Simulation summary

HSE06 with PBE spin-orbit shift and PBE potential alignment run on cation-first GaIn3P2As2/AlGaAsSb interface with AlGaAsSb under −0.9% strain (remark: positive if it keeps its carrier in the second material) finished: valence band offset = 0.360 eV, conduction band offset = -0.227 eV
Our DFT code (PBE) run on MgCdTe2 on In2AsSb at +0% strain, anion first (remark: positive if it keeps its carrier in the second material) finished: valence band offset = 0.409 eV, conduction band offset = 1.54 eV
VASP (PBE) run on cation-first In2AsSb/GaInAs2 interface with GaInAs2 under +0.5% strain (remark: positive if it keeps its carrier in the second material) finished: valence band offset = -0.559 eV, conduction band offset = 0.0444 eV
Our DFT code (r2SCAN) run on MgCd3Se4 on Ga3InAs4 at +1% strain, cation first (remark: positive if it keeps its carrier in the second material) finished: valence band offset = 1.30 eV, conduction band offset = -0.249 eV